Q: What does PBE+D3(BJ) give for GaInO3 (space group No. 148)?
A: The volume of the unit cell (hexagonal axes) is 348.1 Å³ and the number of formula units Z is 6.

Q: What does r2SCAN+rVV10 give for CaRb6I8 (space group No. 148)?
A: The unit-cell volume (hexagonal axes, 45 atoms) is 2063 Å³ and the volume per atom is 45.85 Å³.

Task: estimate the HSE06 result for Au4Hf (space group No. 139).
Answer: unit cell volume 182.0 Å³, number of formula units Z 2 and volume per atom 18.20 Å³

Q: What does PET-OMAD-S (machine-learned potential) give for InAgAuCa (space group No. 216)?
A: The unit cell volume (16 atoms) is 328.3 Å³.

Q: What does SevenNet-l3i5 (machine-learned potential) give for AlInO3 (space group No. 161)?
A: The volume of the conventional unit cell (hexagonal axes, 30 atoms) is 316.8 Å³ and the volume per atom is 10.56 Å³.

Q: What does r²SCAN give for CoLaAs2 (space group No. 129) (remark: doubtful)?
A: The unit cell volume (Z = 2) is 162.9 Å³ and the volume per atom is 20.36 Å³.

Q: What does r²SCAN give for ZrTi5Al3 (space group P63/mcm)?
A: The volume of the conventional unit cell (Z = 2) is 310.3 Å³ and the volume per atom is 17.24 Å³.

Task: estimate the HSE06 result for Cu7Si (space group No. 71).
Answer: cell volume V (Z = 2) 190.9 Å³